Calculated properties

Compound	Functional	Remark	Result
amorphous Ge26Sb35Se39 (at.%)	r2SCAN+rVV10	a learned potential made the glass; this method failed its lab check; its conductivities tend to be low	Allen–Feldman κ at 100 K 0.148 W m-1 K-1; Allen–Feldman κ at 150 K 0.155 W m-1 K-1; Allen–Feldman κ at 200 K 0.158 W m-1 K-1; Allen–Feldman κ at 250 K 0.160 W m-1 K-1; Allen–Feldman κ at 400 K 0.161 W m-1 K-1; Allen–Feldman κ at 500 K 0.162 W m-1 K-1
amorphous (Al2O3)0.8(Y2O3)0.2	r2SCAN+rVV10	a learned potential made the glass; this method failed its lab check; its conductivities tend to be low	Allen–Feldman κ at 600 K 1.48 W m-1 K-1
amorphous (SiO2)0.802(Al2O3)0.198	r2SCAN+rVV10	a learned potential made the glass; this method failed its lab check; its conductivities tend to be low	Allen–Feldman κ at 100 K 0.445 W m-1 K-1; Allen–Feldman κ at 150 K 0.626 W m-1 K-1; Allen–Feldman κ at 200 K 0.753 W m-1 K-1; Allen–Feldman κ at 250 K 0.845 W m-1 K-1; Allen–Feldman κ at 400 K 1.01 W m-1 K-1; Allen–Feldman κ at 500 K 1.07 W m-1 K-1
amorphous Ge19Si30Te14S37 (at.%)	r2SCAN+rVV10	a learned potential made the glass; this method failed its lab check; its conductivities tend to be low	Allen–Feldman κ at 100 K 0.162 W m-1 K-1; Allen–Feldman κ at 150 K 0.182 W m-1 K-1; Allen–Feldman κ at 200 K 0.191 W m-1 K-1; Allen–Feldman κ at 250 K 0.197 W m-1 K-1; Allen–Feldman κ at 400 K 0.204 W m-1 K-1; Allen–Feldman κ at 500 K 0.206 W m-1 K-1
amorphous Si0.56La0.36Al0.08O1.407N0.248	r2SCAN+rVV10	a learned potential made the glass; this method failed its lab check; its conductivities tend to be low	Allen–Feldman κ at 600 K 0.808 W m-1 K-1
amorphous Ta62Ba15Zr13Ge10 oxide	r2SCAN+rVV10	a learned potential made the glass; this method failed its lab check; its conductivities tend to be low	Allen–Feldman κ at 600 K 0.738 W m-1 K-1
amorphous C60B18N17H5 (density 2.467 g/cm³)	r2SCAN+rVV10	a learned potential made the glass; this method failed its lab check; its conductivities tend to be low	Allen–Feldman κ at 600 K 2.65 W m-1 K-1
amorphous Si58C19O7H16 (at.%, density 2.481 g/cm³)	r2SCAN+rVV10	a learned potential made the glass; this method failed its lab check; its conductivities tend to be low	Allen–Feldman κ at 600 K 0.849 W m-1 K-1
amorphous Ge36Si27Te37 (at.%)	r2SCAN+rVV10	a learned potential made the glass; this method failed its lab check; its conductivities tend to be low	Allen–Feldman κ at 600 K 0.184 W m-1 K-1
amorphous (HfO2)0.55(ZrO2)0.29(SiO2)0.16	r2SCAN+rVV10	a learned potential made the glass; this method failed its lab check; its conductivities tend to be low	Allen–Feldman κ at 600 K 0.979 W m-1 K-1
amorphous (B2O3)0.341(SiO2)0.485(P2O5)0.174	r2SCAN+rVV10	a learned potential made the glass; the cells have voids; this method failed its lab check; its conductivities tend to be low	Allen–Feldman κ at 600 K 0.899 W m-1 K-1
amorphous (Al2O3)0.535(HfO2)0.425(La2O3)0.039	r2SCAN+rVV10	a learned potential made the glass; this method failed its lab check; its conductivities tend to be low	Allen–Feldman κ at 100 K 0.402 W m-1 K-1; Allen–Feldman κ at 150 K 0.617 W m-1 K-1; Allen–Feldman κ at 200 K 0.787 W m-1 K-1; Allen–Feldman κ at 250 K 0.916 W m-1 K-1; Allen–Feldman κ at 400 K 1.13 W m-1 K-1; Allen–Feldman κ at 500 K 1.20 W m-1 K-1